Computed values

yttrium gallium germanide YGaGe (space group P6_3/mmc, hexagonal), lattice fixed to that of YSiGe
functional: r2SCAN+SOC
remark: doubtful
DOS within ~0.2 eV of EF: 0.280 states/eV per atom

Mg2AlO4 (space group I4/mmm)
functional: DFT (PBEsol)
DOS within ~0.2 eV of EF: 0.585 states/eV per atom

Au3Cu2Ge (space group P4/mmm)
functional: SCAN+rVV10
DOS within ~0.2 eV of EF: 0.305 states/eV per atom

Zn-Ga-Mg compound Zn2GaMg (space group Pmma, orthorhombic)
functional: DFT (r2SCAN)
DOS within ~0.2 eV of EF: 0.293 states/eV per atom

Ti2Cd (space group I4/mmm), on the lattice of Ti2Zn
functional: hybrid DFT (HSE06)
DOS within ~0.2 eV of EF: 0.528 states/eV per atom
average vF: 4.125 10⁵ m/s

Pt-Ag-In compound Pt3AgIn2 (space group P4/mmm, tetragonal)
functional: DFT (r2SCAN)
DOS within ~0.2 eV of EF: 0.385 states/eV per atom

V-Pt compound V3Pt5 (space group P4/mmm, tetragonal)
functional: optB88-vdW
DOS within ~0.2 eV of EF: 0.839 states/eV per atom

IrRhZnAl (space group F-43m)
functional: OFR2
DOS within ~0.2 eV of EF: 0.251 states/eV per atom
average vF: 9.107 10⁵ m/s

nickel gallium arsenide Ni5GaAs (space group P4/mmm, tetragonal)
functional: BEEF-vdW
DOS within ~0.2 eV of EF: 0.245 states/eV per atom

hafnium palladium antimonide HfPdSb (space group P-62m, hexagonal), (0001)-plane biaxial strain: +0.5%
functional: hybrid DFT (HSE06)
DOS within ~0.2 eV of EF: 0.639 states/eV per atom

BaPbTa2O6 (space group P4/mmm)
functional: DFT (PBEsol)
DOS within ~0.2 eV of EF: 0.339 states/eV per atom

Ca-Ga-Al compound CaGa3Al (space group I4mm, tetragonal), at 2 GPa
functional: DFT (r2SCAN)
DOS within ~0.2 eV of EF: 0.169 states/eV per atom

V6MoFe (space group P4/mmm), +2.4% biaxial strain in the (001) plane
functional: DFT (r2SCAN)
DOS within ~0.2 eV of EF: 1.029 states/eV per atom
mean in-plane normal stress in the tension-positive convention: 8.100 GPa

vanadium molybdenum silicide V2MoSi (space group Ama2, orthorhombic), (1 1 0) facet, thickness t = 7.7 Å
functional: hybrid DFT (HSE06)
DOS within ~0.2 eV of EF: 0.558 states/eV per atom

Cu7Ag (space group P-6m2)
functional: PBEsol+SOC
DOS within ~0.2 eV of EF: 0.349 states/eV per atom

Au-Ag compound Au3Ag2 (space group C2/m, monoclinic), (001)-plane biaxial strain: -1.2%
functional: MGGAC
DOS within ~0.2 eV of EF: 0.251 states/eV per atom

Ni-Cu-In compound NiCu2In (space group P4/mmm, tetragonal), lattice fixed to that of NiCu2Al
functional: DFT (PBEsol)
DOS within ~0.2 eV of EF: 0.428 states/eV per atom
average vF: 6.465 10⁵ m/s
largest local magnetic moment (spin contribution): 0.000 μB
unscreened plasma energy averaged over polarisation directions: 7.201 eV
intraband plasma frequency ωp (E ∥ ab): 7.582 eV
ωp ∥ c: 6.370 eV

Sc-Rh-Pd compound Sc4RhPd3 (space group P4/mmm, tetragonal), (1 1 0) facet, thickness t = 9.1 Å
functional: hybrid DFT (HSE06)
DOS within ~0.2 eV of EF: 0.464 states/eV per atom

holmium indium selenide HoInSe2 (space group R-3m, rhombohedral)
functional: DFT (PBEsol)
remark: doubtful
DOS within ~0.2 eV of EF: 1.773 states/eV per atom

Fe2Na2OTe2 (space group I4/mmm, tetragonal)
functional: PBEsol+SOC
DOS within ~0.2 eV of EF: 0.555 states/eV per atom
largest local magnetic moment (spin contribution): 3.371 μB
maximum on-site orbital magnetic moment (absolute value): 0.079 μB

ordered LaZn0.5Cd0.5 (space group Pmm2, orthorhombic), lattice fixed to that of La2ZnIn
functional: BLYP
DOS within ~0.2 eV of EF: 1.166 states/eV per atom
average vF: 2.675 10⁵ m/s

TaNbP2 (space group Pmm2), +1.5% biaxial strain in the (010) plane, other dimensions held
functional: r2SCAN+rVV10+SOC
DOS within ~0.2 eV of EF: 0.099 states/eV per atom
strain energy per atom: 9.957 meV/atom
mean in-plane normal stress in the tension-positive convention: 6.532 GPa

Sr-Zr-Ag compound SrZrAg2 (space group P4/mmm, tetragonal)
functional: vdW-DF2
DOS within ~0.2 eV of EF: 1.094 states/eV per atom
average vF: 2.534 10⁵ m/s

ordered Hf0.5Zr1.5Au (space group P4mm, tetragonal)
functional: HISS
DOS within ~0.2 eV of EF: 0.262 states/eV per atom

Ca-Mg compound Ca4Mg (space group P-42_1c, tetragonal), (1 1 0) facet, thickness t = 9.9 Å
functional: vdW-DF2
remark: doubtful
DOS within ~0.2 eV of EF: 1.152 states/eV per atom

Ti-Ru compound Ti2Ru (space group P-3m1, trigonal)
functional: hybrid DFT (HSE06)
DOS within ~0.2 eV of EF: 0.420 states/eV per atom
spin polarisation in the vicinity of the Fermi level: 20.31 %
largest local magnetic moment (spin contribution): 1.427 μB

hafnium magnesium carbide Hf2Mg2C (space group R-3m, rhombohedral), lattice fixed to that of Hf2In2C
functional: hybrid DFT (HSE06)
DOS within ~0.2 eV of EF: 0.343 states/eV per atom

hafnium zirconium molybdenum silicide HfZrMo2Si2 (space group Cm, monoclinic), lattice fixed to that of HfZrTa2Si2
functional: DFT (PBEsol)
DOS within ~0.2 eV of EF: 0.636 states/eV per atom
unscreened plasma energy averaged over polarisation directions: 2.248 eV
(ρλ)_avg over directions: 28.69 10⁻¹⁶ Ω m²

Ni-Ag-Zn compound NiAgZn4 (space group C2/m, monoclinic)
functional: DFT (PBEsol)
DOS within ~0.2 eV of EF: 0.305 states/eV per atom

V-Pd-Al compound VPdAl2 (space group P4/mmm, tetragonal)
functional: vdW-DF2
DOS within ~0.2 eV of EF: 0.786 states/eV per atom
average vF: 2.896 10⁵ m/s
unscreened plasma energy averaged over polarisation directions: 3.800 eV
intraband plasma frequency ωp (E ∥ ab): 3.698 eV
ωp ∥ c: 3.996 eV
(ρλ)_avg over directions: 11.96 10⁻¹⁶ Ω m²

Ta-Ti-Ir compound Ta3Ti3Ir2 (space group R32, rhombohedral), lattice fixed to that of Zr3Ti3Ir2
functional: HISS
DOS within ~0.2 eV of EF: 0.614 states/eV per atom

AsNb3P3Ta (space group Cm, monoclinic), at 20 GPa
functional: DFT (PBEsol)
DOS within ~0.2 eV of EF: 0.122 states/eV per atom